First-principles data

r2SCAN meta-GGA gives Ce2GeNbN5 [#36] an energy above hull of 52 meV/atom, a cohesive energy of 5.89 eV/atom, a states at Fermi level of 0.47 per eV per atom, an unenhanced Sommerfeld coefficient of 9.99 mJ/(mol K²) and a density of 7.37 g/cm³. r2SCAN meta-GGA predicts that TaFe4Au [#216] has an energy above hull of 29 meV/atom, a cohesive energy of 5.03 eV/atom, a states at Fermi level of 1.15 per eV per atom, an unenhanced Sommerfeld coefficient of 16.32 mJ/(mol K²), a density of 12.39 g/cm³ and a formation energy with spin-orbit coupling of -0.033 eV/atom. r2SCAN meta-GGA gives Zr2ZnSb [P21/m] an energy above hull of 85 meV/atom, a cohesive energy of 4.47 eV/atom, a states at Fermi level of 0.49 per eV per atom, an unenhanced Sommerfeld coefficient of 4.64 mJ/(mol K²), a density of 7.40 g/cm³ and a formation energy with spin-orbit coupling of -0.618 eV/atom. r2SCAN meta-GGA predicts that Ni7CuZn4 [#2] has an energy above hull of 64 meV/atom, a cohesive energy of 3.63 eV/atom, a states at Fermi level of 0.72 per eV per atom, an unenhanced Sommerfeld coefficient of 20.3 mJ/(mol K²) and a density of 9.03 g/cm³. r2SCAN meta-GGA predicts that U4C2N [#166] has an energy above hull of 11 meV/atom, a cohesive energy of 6.59 eV/atom, a states at Fermi level of 1.11 per eV per atom, an unenhanced Sommerfeld coefficient of 18.20 mJ/(mol K²), a density of 15 g/cm³ and a formation energy with spin-orbit coupling of -0.645 eV/atom. r2SCAN meta-GGA gives CoPtAl2 [Fm-3m] an energy above hull of 0.0 meV/atom, a cohesive energy of 5.23 eV/atom, a states at Fermi level of 0.20 per eV per atom, an unenhanced Sommerfeld coefficient of 1.88 mJ/(mol K²), a density of 9.70 g/cm³ and a formation energy with spin-orbit coupling of -0.824 eV/atom. r2SCAN meta-GGA gives TaV2Mo8 [#12] an energy above hull of 27 meV/atom, a cohesive energy of 5.77 eV/atom, a states at Fermi level of 0.50 per eV per atom, an unenhanced Sommerfeld coefficient of 13.1 mJ/(mol K²), a density of 10.31 g/cm³ and a formation energy with spin-orbit coupling of -0.101 eV/atom. r2SCAN meta-GGA predicts that Sc8As3PTe4 [#166] has an energy above hull of 38 meV/atom, a cohesive energy of 4.86 eV/atom, a states at Fermi level of 0.47 per eV per atom, an unenhanced Sommerfeld coefficient of 17.8 mJ/(mol K²), a density of 5.15 g/cm³ and a formation energy with spin-orbit coupling of -1.522 eV/atom.